Crystal; Symmetry; Method; Result
dicadmium stannate; Pbam; DFT (LDA); "unit cell volume 171.2 Å³; number of formula units Z 2"
MoPt; P4/nmm; PET-OMAD-S (machine-learned potential); "unit cell volume 60.50 Å³; number of formula units Z 2; volume per atom 15.12 Å³"
PtNiSi2; Pmc2_1; SevenNet-0 (machine-learned potential); "unit cell volume 109.8 Å³; number of atoms in the cell 8"
LaNi3CuAl; P2/m; DFT-r2SCAN; "unit cell volume 90.30 Å³; number of atoms in the cell 6"
LiCr2InF8; I422; DFT-PBE; "unit cell volume 292.3 Å³; number of formula units Z 2"
MgCdCu3Al; P6_3mc; DFT-r2SCAN; "unit cell volume 175.0 Å³; number of formula units Z 2"
CsPb2HgBr8; P-1; r2SCAN+rVV10; unit cell volume (12 atoms) 397.7 Å³
MnAu2Zn; Fm-3m; DFT-PBE; unit cell volume (16 atoms) 260.6 Å³
NbW3; P4/mmm; DFT-r2SCAN; unit cell volume (4 atoms) 65.30 Å³
Mg3CdHf4Ni6; Pm; DFT-r2SCAN; unit cell volume (14 atoms) 229.3 Å³
CdIn2SiO6; R3; MACE-MPA-0 (machine-learned potential); unit cell volume (hexagonal axes, 60 atoms) 691.0 Å³
BiCdO2Cl; P2_1/m; HSEsol; "unit cell volume (10 atoms) 184.3 Å³; volume per atom 18.43 Å³"
α-CTa2; P-3m1; DFT-PBEsol; "unit cell volume 40.89 Å³; number of atoms in the cell 3; volume per atom 13.63 Å³"
Ti2Pd3; C2/m; DFT-r2SCAN; "unit cell volume 152.4 Å³; number of atoms in the cell 10; volume per atom 15.24 Å³"
Mg3SiS4Br2; Pnma; DFT-r2SCAN; unit cell volume (80 atoms) 1744 Å³
HfCoPt2; P4/mmm; DFT-r2SCAN; "unit cell volume 60.56 Å³; number of atoms in the cell 4"
YPaO4; I4_1/amd; DFT-r2SCAN; unit cell volume (Z = 4) 308.6 Å³
LiBa3Ti5Ta3O21; Cmc21; DFT-r2SCAN; unit cell volume (Z = 4) 1666 Å³
PdCu3InBi; P-6m2; DFT-PBE; "unit cell volume (6 atoms) 105.8 Å³; volume per atom 17.63 Å³"
rutile-type zirconium oxide; P4_2/mnm; DFT-PBEsol; "unit cell volume 76.40 Å³; number of atoms in the cell 6"
Ga2BiSbS4; P2/m; DFT-PBEsol; "unit cell volume 174.4 Å³; number of atoms in the cell 8"
L12 TiAl3; Pm-3m; OFR2; unit cell volume (4 atoms) 61.32 Å³
PtCoO2; R-3m; DFT-PBEsol; unit cell volume (hexagonal axes, 12 atoms) 121.1 Å³
elemental silicon-III; -; BEEF-vdW; unit cell volume (16 atoms) 295.4 Å³